First-principles data

Q: What does the Boltzmann equation for a metal (r2SCAN, scaled by Ziman's formula, with PBEsol's spin-orbit correction) give for Sc$_3$TaN$_4$ (space group #194) (spin-orbit: if heavy)?
A: The ρ$_{ph}$(77 K) from Ziman's formula (r2SCAN, with any SOC correction) is 0.99 uOhm cm.